Computed values

the study of adsorption in HSE06+D4 (starting from r²SCAN's structures) predicts that the TiPt₂Cu(112) surface (space group I4/mmm) has an adsorption energy of H by HSE06+D4 of -0.62 eV, an adsorption energy of CO by HSE06+D4 of -1.55 eV and an adsorption energy of H less that of CO by HSE06+D4 of 0.94 eV.
the study of adsorption in HSE06+D4 (starting from r²SCAN's structures) gives the HfNiBi(111) surface (space group F-43m) an adsorption energy of H by HSE06+D4 of -0.912 eV.
the study of adsorption in HSE06+D4 (starting from r²SCAN's structures) predicts that the (010) surface of Zr2Ni2Si3 (space group Cmcm) has an adsorption energy of H by HSE06+D4 of -0.11 eV, an adsorption energy of CO by HSE06+D4 of -1.48 eV and an adsorption energy of H less that of CO by HSE06+D4 of 1.37 eV.